DFT results

C10H14O4Pt in P-1 by HSE06+BSE => energy of the first bright exciton 2.867 eV